Computed values

formula, space group, functional, average volume per atom [Å³/atom]
Zr3PbC2 MAX phase, -, r2SCAN, 16.8
SrAuAs, No. 187, PBEsol, 24.1
SrSn2O5, No. 65, r2SCAN, 13.3
Cu4ZnO3, No. 1, r2SCAN, 12.5